{"formula": "Cs₂CdCr₄O₁₄·2H₂O", "sg": "P-1", "xc": "r²SCAN", "electric field gradient Vzz at Cs [×10²¹ V/m²]": -3.86, "ηQ(Cs)": 0.88, "modulus of the cesium nuclear quadrupole coupling e²Qq/h [MHz]": 0.320, "highest Cs NQR frequency [MHz]": 0.063, "electric field gradient Vzz at Cd [×10²¹ V/m²]": -4.27, "ηQ(Cd)": 0.99}
{"formula": "Sr3Mg9Zn2", "sg": "Immm", "xc": "r²SCAN", "electric field gradient Vzz at Zn [×10²¹ V/m²]": 3.58, "ηQ(Zn)": 0.10, "modulus of the zinc nuclear quadrupole coupling e²Qq/h [MHz]": 10.6, "highest Zn NQR frequency [MHz]": 3.16}
{"formula": "Na₃Mg₂SbO₆", "sg": "C2/m", "xc": "r²SCAN", "electric field gradient Vzz at Mg [×10²¹ V/m²]": 0.80, "ηQ(Mg)": 0.04, "modulus of the magnesium nuclear quadrupole coupling e²Qq/h [MHz]": 3.86, "highest Mg NQR frequency [MHz]": 1.16, "electric field gradient Vzz at Sb [×10²¹ V/m²]": 2.96, "ηQ(Sb)": 0.35}
{"formula": "Ba₃CeSe₇", "sg": "Imm2", "xc": "r2SCAN+rVV10", "electric field gradient Vzz at Ce [×10²¹ V/m²]": -4.66, "ηQ(Ce)": 0.28}
{"formula": "LaZn₂", "sg": "P-62m", "xc": "r²SCAN", "electric field gradient Vzz at La [×10²¹ V/m²]": -9.30, "ηQ(La)": 0.93, "modulus of the lanthanum nuclear quadrupole coupling e²Qq/h [MHz]": 46.3, "highest La NQR frequency [MHz]": 8.99}
{"formula": "La₂Ag₃Zn₄Al", "sg": "P-4m2", "xc": "r²SCAN", "electric field gradient Vzz at La [×10²¹ V/m²]": 4.88, "ηQ(La)": 0.49, "modulus of the lanthanum nuclear quadrupole coupling e²Qq/h [MHz]": 24.3, "highest La NQR frequency [MHz]": 5.07, "electric field gradient Vzz at Al [×10²¹ V/m²]": -1.72, "ηQ(Al)": 0.00}
{"formula": "KPr(SeO₄)₂", "sg": "P2₁/c", "xc": "r²SCAN", "electric field gradient Vzz at K [×10²¹ V/m²]": 0.93, "ηQ(K)": 0.96, "modulus of the potassium nuclear quadrupole coupling e²Qq/h [MHz]": 1.35, "highest K NQR frequency [MHz]": 0.774}
{"formula": "FeRh2Se4", "sg": "C2/m", "xc": "r²SCAN", "electric field gradient Vzz at Fe [×10²¹ V/m²]": 13.6, "ηQ(Fe)": 0.12, "electric field gradient Vzz at Rh [×10²¹ V/m²]": 2.97, "ηQ(Rh)": 0.13}